First-principles data

crystal & symmetry & case & functional & remark & result \\
\hline
Ag$_2$ZnGeTe$_4$ & I-42m & - & PET-OMat-S (machine-learned potential) & - & frequency of the lowest Γ-point optical mode (negative values denote imaginary frequencies) 33.67 cm⁻¹ \\
VRuPt$_2$ & Pmmn & - & r²SCAN & - & θ$_{CW}$ 252 K \\
CaPt2B & P6222 & - & r²SCAN & - & CIELAB lightness L* 78; a* 0.00; b* value 5; chroma C* 5 \\
NaZn2InTe4 & I-42m & - & r2SCAN's bands fitted to HSE06's (with spin-orbit coupling) & - & band-gap energy of the bands employed, from HSE06 with spin-orbit coupling (SOC) 1.78 eV \\
Ag$_2$Zn$_{0.25}$Fe$_{0.75}$SiS$_4$ & Pc & random-alloy phase & r²SCAN & - & E$_f$ -0.53 eV atom⁻¹ \\
Sc$_4$ZnC$_2$Sb & P-6m2 & - & r²SCAN & - & mean atomic volume 17.5 Å³/atom \\
C$_{15}$H$_{13}$ClN$_2$O$_2$S & P-1 & F dopant on an O site (F$_{O}$), 2i site, fractional coordinates 0.43, 0.43, 0.11, in equilibrium with the competing phases the host would decompose into & r2SCAN+rVV10 with HSE06 band edges & - & charge-state +1 formation energy (E$_F$ at the VB maximum) 1.18 eV; charge-state 0 formation energy (E$_F$ at the VB maximum) 2.13 eV; charge-state -1 formation energy (E$_F$ at the VB maximum) 5.14 eV \\
TaN/InGaAs$_2$(001) stack & - & - & r2SCAN with HSE06 band edges & this method failed a lab check: a barrier's change between two contacts on one III–V crystal; this method failed a lab check: a barrier's change between two nitrides or other such compounds on Si or Ge & barrier height Φ$_{Bn}$ -0.03 eV; barrier height Φ$_{Bp}$ 0.55 eV \\